First-principles data

Crystal  Space group  Functional  Remark  Result
SrCaAuN  Cmcm  DFT (r2SCAN)  -  cell volume V (16 atoms) 345.9 Å³; volume per atom 21.62 Å³
Ba3In2O5Cl2  I4/mmm  DFT (r2SCAN)  -  unit-cell volume (Z = 2) 454.6 Å³
TaMoN2  P321  hybrid DFT (HSE06)  -  unit cell volume (12 atoms) 131.3 Å³
Zn4GeTe5  P3m1  r2SCAN+rVV10  -  volume of the conventional unit cell 559.2 Å³; number of formula units Z 2
Y2Rh5Zn2Sb  P4/mbm  DFT (r2SCAN)  -  cell volume 335.8 Å³; number of atoms in the cell 20; volume per atom 16.79 Å³
SrLa2ZnO5  I4/mcm  r2SCAN+D3(BJ)-ATM  -  cell volume V (36 atoms) 529.0 Å³
Hg2STe  Pmn21  Stillinger-Weber (force field)  -  cell volume V 232.1 Å³; number of formula units Z 2
Cd2Sc2O5  C2/m  r2SCAN+rVV10  -  volume of the unit cell (144 atoms) 1860 Å³
LaPd2Ga2  I4/mmm  DFT (r2SCAN)  -  conventional cell volume (10 atoms) 197.1 Å³
NiCoIn  P63/mmc  DFT-PBE  -  unit cell volume 84.49 Å³; number of formula units Z 2
CaSb2  P21/m  HISS  doubtful: it relaxed to a cell whose proportions differ from the given one's by over 8%  unit cell volume (6 atoms) 177.4 Å³
Fr2TaI6  I4/mmm  r2SCAN+rVV10  -  conventional cell volume (Z = 2) 774.7 Å³; volume per atom 43.04 Å³
Cu2CdSnTe4  I-42m  SevenNet-0 (machine-learned potential)  -  cell volume V 496.8 Å³; number of atoms in the cell 16
Hf4S5  Cm  r2SCAN+rVV10  -  cell volume 1331 Å³; number of atoms in the cell 72
Cs4Br2ClF  I4/mmm  r2SCAN+rVV10  -  cell volume V 543.7 Å³; number of formula units Z 2
In4Se  I4/m  HSE06+D3  -  unit cell volume 241.3 Å³; number of atoms in the cell 10